vdW-DF run on B1 zirconium mononitride finished: ΔEf = -1.96 eV/atom [experiment: formation enthalpy = -366 kJ/mol (cubic)]
r²SCAN+rVV10 run on rhombohedral CsRb₄I₅ (R-3m) finished: ΔEf = -1.72 eV/atom